When Ca<sub>2</sub>Mg<sub>3</sub>Zn<sub>3</sub>Ge<sub>3</sub> (P-62m) is calculated with r2SCAN (remark: metallic, and in good metals electrons carry most of the heat), the B/G is 1.37, the longitudinal wave velocity is 5.23 km s⁻¹, the transverse speed of sound is 3.18 km s⁻¹, the mean acoustic wave velocity is 3.52 km s⁻¹, the T<sub>Debye</sub> is 383 K and the κ<sub>min</sub> is 0.86 W/(m K).
When Ba2Mg3Si4 (C2/m) is calculated with r2SCAN, the Ba-5d N(E<sub>F</sub>) per eV per Ba atom is 0.35 and the Si-3p N(E<sub>F</sub>) per eV per Si atom is 0.12.
When Cu<sub>3</sub>VO<sub>6</sub> (Cmc2<sub>1</sub>) is calculated with r2SCAN and HSE06, the peak electromechanical coupling k² of the shear thickness mode is 1.6 %, the maximum effective transverse piezoelectric coefficient e<sub>31</sub>,f is 0.75 C m⁻² and the maximum piezoelectric energy-harvesting figure of merit (FOM) is 4.3 GPa.
When MnPt<sub>5</sub> (Cmmm) is calculated with r2SCAN, the real part of the relative permittivity at 633 nm is -11 and the imaginary part of the dielectric constant at a wavelength of 633 nm is 26.